Crystal  Space group  Case  Functional  3D migration barrier [eV]
gallium aluminum phosphide Ga3AlP4  I-42m, tetragonal  diffusion of interstitial Al, ion charge: 3, path: the easiest that leads in all three directions  r2SCAN on a learned potential's paths  1.27